Calculations on Ni2AuSn [Ama2] (at 4 GPa) with PBEsol+DMFT yield an electronic heat capacity coefficient γ of 9.180 mJ/(mol K²).
Calculations on TaNbSi₂P₂ [P4mm] with PBEsol+DMFT yield an electronic heat capacity coefficient γ of 3.084 mJ/(mol K²).
Calculations on Ru₂Al₃ [I4/mmm] with PBEsol+DMFT yield an electronic heat capacity coefficient γ of 3.010 mJ/(mol K²).
Calculations on A15-type V₃Ge (-2.4% uniaxial strain along [110]) with PBEsol+DMFT yield an electronic heat capacity coefficient γ of 19.168 mJ/(mol K²). In experiments on unstrained V3Ge (Pm-3n), the Sommerfeld coefficient is 30 mJ/(mol K²).